Simulation summary

Formula & Symmetry & Method & Reflection dip wavelength λ$_{dip}$ [nm] & R at the reflectance dip [%] \\
\hline
Ir1 Ru5 Sc6 & Immm & DFT (r2SCAN) & 660 & 29 \\
Cd1 Ga3 Sr1 & I-4m2 & DFT (r2SCAN) & 430 & 58 \\
Li1 Mg3 Rh2 & P-3m1 & DFT (r2SCAN) & 420 & 48 \\
Ag2 Au2 Ba1 & I4/mmm & DFT (r2SCAN) & 650 & 49 \\